DFT results

compound	space group	system	functional	remark	result
La(HSO₄)₃	P6₃, no. 173	-	DFT-r2SCAN	-	modulus of the hydrogen nuclear quadrupole coupling e²Qq/h 0.244 MHz; H NQR frequency ν_NQR (highest line) 0.191 MHz; S-site V_zz 4.69 ×10²¹ V/m²; η_Q(S) 0.16; modulus of the sulfur nuclear quadrupole coupling e²Qq/h 7.87 MHz; S NQR frequency ν_NQR (highest line) 3.95 MHz
Y2Se2S	Cmcm	-	DFT-r2SCAN	-	root-mean-square displacement of Y along one axis at 298 K 0.092 Å; root-mean-square displacement of Se along one axis at 298 K 0.094 Å; root-mean-square displacement of S along one axis at 298 K 0.089 Å
P4/mmm TiAlN2(001) [rock salt (100)] on F-43m ScAuSn(110), fit 2	-	-	r2SCAN+rVV10	-	closest atomic contact across the interface 2.49 Å; potential step due to the interface dipole -2.62 eV
1L-WTeS/1L-PtTe₂	-	-	r2SCAN+rVV10 with HSE06 band edges	-	conduction band discontinuity ΔE_c (positive if higher in the top layer) -0.351 eV
HgYAuGa	F4̄3m, no. 216	at the lattice parameters of MgYAuGa	WC	doubtful	average v_F 8.724 10⁵ m/s
LaZnGeF	P4/nmm, no. 129	-	DFT-r2SCAN	-	real permittivity ε′ at 633 nm 19; ε_2 at 633 nm 11
RuNi4Al5	P4/mmm	+1.5% uniaxial strain along [001]	DFT-r2SCAN	-	a 2.911 Å; unit-cell parameter c 14.31 Å; mass density 6.443 g/cm3; mean nearest-neighbour distance 2.501 Å; minimum distance from Ni to its nearest neighbors 2.488 Å; longest center-to-vertex distance in the Ni coordination polyhedron 2.930 Å
silicon occupying the germanium site at the interface of GaAs grown on (110)-oriented germanium	-	sheet concentration of 1.46×10¹⁴ atoms/cm²	DFT-HSE06	-	energy change on moving the impurity from the main interface site to a substitutional site in the germanium interior 0.04 eV; energy difference ΔE (substitutional site in the 2nd Ge atomic plane minus main interfacial site) 0.03 eV; ΔE vs. main interface site (Ge site, atomic layer 1 of Ge) 0.00 eV
chalcopyrite CuAlSe₂	-	native Cu interstitial	r2SCAN with HSE06 band edges	-	E_ZPL (hole capture, initial charge 0) 1.96 eV; relaxation energy E_rel (hole capture, initial charge 0) 0.59 eV; E_em (radiative h⁺ capture, initial charge 0) 1.37 eV; PL band width W(300 K) for hole capture by the 0 state 0.42 eV
C₄H₆O₆	P2₁, no. 4	-	DFT-HSE06	-	computed bandgap 6.1 eV
CuMn₅Te₈	F4̄3m, no. 216	-	r2SCAN+rVV10	-	N(E_F) including spin-orbit coupling 0.37 per eV per atom
RbPt₂IrSe₆	C2/m, no. 12	-	r2SCAN+rVV10	-	atomic volume 24 A^3/atom
Ag₇IrF₁₂	P1̄, no. 2	-	DFT-r2SCAN	-	E_above_hull 26 meV/atom; cohesion energy 3.20 eV per atom; mass density 6.97 g/cm3; ΔE_f with SOC -1.322 eV per atom
Na4PbS4	P-421c	-	DFT-r2SCAN	-	⟨V_Bader⟩(Na) 10.2 Å3; ⟨V_Bader⟩(Pb) 22.9 Å3; ⟨V_Bader⟩(S) 38.5 Å3
SnO₂-Ga₂O₃-WO₃ glass (molar ratio 68.2:17.6:14.1)	-	-	r2SCAN+rVV10	a learned potential made the glass; this method failed its lab check; its conductivities tend to be low	Allen-Feldman thermal conductivity at room temperature 0.774 W/(m K); thermal diffusivity (300 K) 0.316 mm²/s
tetragonal BiOCl	P4/nmm	-	DFT-PBEsol	without LO-TO splitting	highest optical phonon frequency at Γ 471 cm^-1